DFT results

Ba3Te2O9 (P63/mmc) by r2SCAN → volume of the conventional unit cell 456.7 Å³, number of formula units Z 2